Calculated properties

Q: What does r²SCAN give for cubic Ga2 Rh1 Ru1 [Fm-3m, no. 225]?
A: The states at the Fermi level per eV per atom of its element (Ru 4d) is 0.49, the states at the Fermi level per eV per atom of its element (Rh 4d) is 0.24, the states at the Fermi level per eV per atom of its element (Ga 4s) is 0.018 and the states at the Fermi level per eV per atom of its element (Ga 4p) is 0.095.

Task: estimate the r²SCAN result for tetragonal Ag2 Au1 Mg1 [I-4m2, no. 119].
Answer: states at the Fermi level per eV per atom of its element (Ag 4d) 0.036 and states at the Fermi level per eV per atom of its element (Au 5d) 0.057